Simulation summary

silver chromium fluoride Ag₂CrF₆ [P1̄, no. 2]
functional: r²SCAN+U
current spin polarization: 100 %

PaHBr₂ [P6₃/mmc, no. 194]
functional: r²SCAN+rVV10
current spin polarization: 100 %